[r2SCAN+D3(BJ)] As3S2 in C2/m (remark: doubtful: the cells may differ in a second way, such as a distortion that only some of them made, so their differences needn't come from the stated change): unit cell volume = 203.1 Å³, number of atoms in the cell = 10
[r2SCAN] Au3Li4Sb in I4/mmm: cell volume V (16 atoms) = 257.7 Å³
[MACE-MPA-0 (machine-learned potential)] K2TiCl6 in P21/c: conventional cell volume (18 atoms) = 541.4 Å³
[LDA] SnSSe in Pccm: conventional cell volume = 331.8 Å³, number of formula units Z = 4, volume per atom = 27.65 Å³
[GFN1-xTB (tight binding)] 3R-MoSe2 in R3m (remark: doubtful: it relaxed to a cell whose proportions differ from the given one's by over 8%): conventional cell volume (hexagonal axes) = 181.6 Å³, number of atoms in the cell = 9, volume per atom = 20.18 Å³
[HSE06+D3] CS2 in R-3m: unit cell volume (hexagonal axes) = 271.5 Å³, number of formula units Z = 3, volume per atom = 30.16 Å³
[MACE-MPA-0 (machine-learned potential)] Ba2AsTaO6 in Fm-3m: volume of the unit cell (Z = 4) = 588.2 Å³
[PBE] Sn3Cu7Fe3 in P63: unit cell volume (26 atoms) = 373.4 Å³
[r2SCAN] PaGaMn2O6 in R3: volume of the conventional unit cell (hexagonal axes, 30 atoms) = 362.1 Å³
[r2SCAN] Ca3Zr2TiN6 in C2/m: volume of the unit cell = 305.0 Å³, number of atoms in the cell = 24
[r2SCAN] Ti2ZnN in R-3m: conventional cell volume (hexagonal axes) = 155.0 Å³, number of atoms in the cell = 12, volume per atom = 12.92 Å³
[PET-OMAD-S (machine-learned potential)] CdSr2C3N6 in C2/m: unit cell volume (Z = 2) = 369.4 Å³
[HSE06] La3CdAl3Ge2 in P-62m: unit cell volume (9 atoms) = 214.0 Å³, volume per atom = 23.77 Å³
[LDA] Zn6CaO7 in Imm2: volume of the unit cell = 332.9 Å³, number of formula units Z = 2
[PET-OMat-S+D3(BJ) (machine-learned potential)] trigonal Se in P3121: volume of the unit cell (3 atoms) = 75.89 Å³
[PET-OMat-S (machine-learned potential)] MnFe2Co in P-6m2: cell volume V (Z = 1) = 41.02 Å³
[r2SCAN] Li3Sb2P3O12 in P21/c: cell volume (80 atoms) = 1045 Å³, volume per atom = 13.06 Å³
[r2SCAN] AgCuZnSiSe4 in I-4: unit cell volume = 362.0 Å³, number of atoms in the cell = 16
[SevenNet-l3i5 (machine-learned potential)] Sn2Cu9Au in P3m1: unit-cell volume (12 atoms) = 179.4 Å³
[PBEsol] B2 RuGa in Pm-3m: cell volume V (2 atoms) = 26.89 Å³
[PBEsol] Co6Hf2B in Fm-3m: unit-cell volume (Z = 4) = 409.6 Å³
[r2SCAN+rVV10] C9H10CeNO12 in P-1: unit cell volume (Z = 2) = 616.4 Å³
[r2SCAN] Ba2V2OSe2F2 in I4/mmm: unit cell volume (18 atoms) = 343.6 Å³
[HSE06] ordered SnGe0.5Si1.5N4 in Cc: unit cell volume = 705.8 Å³, number of atoms in the cell = 56, volume per atom = 12.60 Å³
[r2SCAN] Pd15MnTi4 in P4/mmm: unit-cell volume (Z = 1) = 296.0 Å³, volume per atom = 14.80 Å³
[r2SCAN+rVV10] GaMgSe2Br in P63mc: cell volume (10 atoms) = 247.4 Å³, volume per atom = 24.74 Å³
[r2SCAN+rVV10] PtLi2N2 in P-3m1: unit cell volume = 45.30 Å³, number of atoms in the cell = 5, volume per atom = 9.060 Å³
[PBEsol] Al4Ni3Ag in P-4m2: unit cell volume = 105.4 Å³, number of atoms in the cell = 8, volume per atom = 13.18 Å³
[PET-OMat-S (machine-learned potential)] NiGe in C2/m: unit cell volume (Z = 4) = 110.2 Å³
[PBEsol+D3] In2CdGeO6 in R-3: unit cell volume (hexagonal axes, 30 atoms) = 365.2 Å³
[r2SCAN+U] Co2Li3SbO6 in C2/m: unit cell volume (24 atoms) = 230.4 Å³
[r2SCAN] ordered Sn0.5Ge0.5 in F-43m: volume of the conventional unit cell = 230.2 Å³, number of atoms in the cell = 8, volume per atom = 28.78 Å³